{"formula": "MoZn4", "sg": "Im-3m", "xc": "PBEsol", "net moment [μB per atom]": 0.34}
{"formula": "Au2HgSiS3Se", "sg": "Cm", "xc": "r²SCAN", "remark": "doubtful", "mean electronic relative permittivity": 7.559, "long-wavelength refractive index (mean over directions)": 2.749}
{"formula": "La2Y3Si4(001) slab", "sg": "P21/c", "case": "top layer half a plane of Y, then La", "xc": "r²SCAN", "surface energy [J/m²]": 1.05}
{"formula": "Na2BaNpF8", "sg": "I-4m2", "xc": "HSE06", "calculated band gap [eV]": 4.13}